DFT results

r²SCAN run on tetragonal BaTiNb2N4 [P4/nmm] finished: volume = 14.1 Å³ per atom
r2SCAN+rVV10 run on cubic LaSb(100) on top of orthorhombic Pd3B(110) finished: work of separation = 2.30 J/m^2, shortest interatomic distance across the interface = 2.48 Å, contact potential difference Φ(LaSb) − Φ(Pd3B) = -1.01 eV
r²SCAN run on Ca3LaS4 [Cmmm] finished: average Bader volume of Ca = 13.5 Å^3, average Bader volume of La = 21.9 Å^3, average Bader volume of S = 31.8 Å^3
r2SCAN+rVV10 with HSE06 band edges run on cubic RuAl(100)/tetragonal Ba2SnO4(001) (remark: this method failed a lab check: a barrier's change between two metals on one substrate) finished: Schottky barrier height for electrons = 1.11 eV, Schottky barrier height for holes = 3.31 eV